Pt₃Ga₂ [P6₃/mmc]; r2SCAN; permittivity at 633 nm (ε1) 8.5; permittivity at 633 nm (ε2) 24